First-principles data

1. Au3VSe4 (P-43m), (110) plane strained biaxially by +1.5%, remaining dimensions unchanged: DFT-PBEsol lowest zone-center optical phonon frequency (negative if imaginary) 33.25 cm⁻¹
2. Pb3SeTe2 (P-3m1): DFT-r2SCAN lowest zone-center optical phonon frequency (negative if imaginary) 18.08 cm⁻¹
3. ordered Cs0.5K0.5HS (Pm), under biaxial strain of +1% in the (100) plane: DFT-PBEsol lowest zone-center optical phonon frequency (negative if imaginary) 34.35 cm⁻¹, mean electronic dielectric constant ε_∞ 2.966, zero-frequency electronic refractive index (directional average) 1.722
4. VRuCoSi3 (R3m), under biaxial strain of -1% in the (0001) plane: SevenNet-0 (machine-learned potential) lowest zone-center optical phonon frequency (negative if imaginary) 74.91 cm⁻¹